DFT results

Crystal & Symmetry & Theory & Computed band gap with spin-orbit coupling [eV] \\
\hline
SrIn3Bi3 & P21/m & r2SCAN+rVV10 & 0.00 \\